First-principles data

Formula	Space group	Functional	Result
AlGa7B16	P6/mmm	r²SCAN	cell volume V 222.6 Å³; number of atoms in the cell 24
Li4ZnS3	Imm2	r²SCAN	cell volume V 271.4 Å³; number of formula units Z 2; volume per atom 16.96 Å³
KIO2F2	Pca21	r2SCAN+D4	cell volume V (Z = 4) 410.9 Å³
ThNCl	P4/nmm	r2SCAN+rVV10	cell volume V (Z = 2) 115.4 Å³
Mo2SbTe3	P3m1	PBE+D3(BJ)	cell volume V (Z = 2) 265.6 Å³; volume per atom 22.13 Å³
SnSi2	P6/mmm	PET-OMAD-S (machine-learned potential)	cell volume V 58.37 Å³; number of atoms in the cell 3
orthorhombic As2O5	-	PBEsol	cell volume V (Z = 4) 346.6 Å³
LaVO4	I4_1/a	r²SCAN	cell volume V (24 atoms) 323.0 Å³
MnNi5	Cmmm	r²SCAN	cell volume V 131.5 Å³; number of formula units Z 2; volume per atom 10.96 Å³
NaCaHfNbO6	F-43m	PBEsol	cell volume V 516.4 Å³; number of formula units Z 4; volume per atom 12.91 Å³
MgCr2O4	Cmc21	vdW-DF-C09	cell volume V (Z = 4) 257.7 Å³
CsLiSO4	Pnma	r²SCAN	cell volume V (28 atoms) 452.2 Å³
Fr2Pu2O7	C2/m	r2SCAN+U	cell volume V 438.2 Å³; number of atoms in the cell 22; volume per atom 19.92 Å³
LiGdSn2	Cmcm	PBE	cell volume V (Z = 4) 385.3 Å³
Nb3MoRu2	P4/mmm	PBEsol	cell volume V 94.57 Å³; number of formula units Z 1
TaCu3	Fm-3m	EAM (force field)	cell volume V (Z = 4) 209.4 Å³
HfNb2P	Cmcm	PET-OMat-S (machine-learned potential)	cell volume V (Z = 4) 281.5 Å³
WSSe	P-6m2	GFN1-xTB (tight binding)	cell volume V 107.1 Å³; number of atoms in the cell 6
GeSi4	R3m	r2SCAN+rVV10	cell volume V (hexagonal axes, 30 atoms) 614.8 Å³
NbW4Mo	Amm2	PET-OMat-S (machine-learned potential)	cell volume V 196.9 Å³; number of atoms in the cell 12
B22P3Se4	P-3m1	r²SCAN	cell volume V (58 atoms) 645.0 Å³
NaBiF6	R-3	PET-MAD-S 1.6 (machine-learned potential)	cell volume V (hexagonal axes, 24 atoms) 372.6 Å³
In2Se3	R3m	r2SCANh	cell volume V (hexagonal axes) 422.4 Å³; number of formula units Z 3
Sn4SiGe3	R3m	MACE-MPA-0 (machine-learned potential)	cell volume V (hexagonal axes, 24 atoms) 685.9 Å³
TaTiMo2P4	Amm2	PET-OMat-S (machine-learned potential)	cell volume V 240.2 Å³; number of formula units Z 2
V2NiRh	I4/mmm	r²SCAN	cell volume V (Z = 2) 100.0 Å³; volume per atom 12.50 Å³
CuPdTe4	P2/m	r²SCAN	cell volume V (6 atoms) 147.5 Å³
Pt4Ni2CuAgAl8	Imm2	PBE	cell volume V 452.4 Å³; number of atoms in the cell 32
Al2InB3As6	Cm	PBEsol	cell volume V 451.1 Å³; number of atoms in the cell 24; volume per atom 18.80 Å³
Ga3Al3Sb2PAs3	Cm	r²SCAN	cell volume V 582.8 Å³; number of formula units Z 2
C6H10O3	P32	optB88-vdW	cell volume V 468.5 Å³; number of formula units Z 3
Hg2BeS2Se	I-4m2	PBEsol	cell volume V (12 atoms) 265.4 Å³; volume per atom 22.11 Å³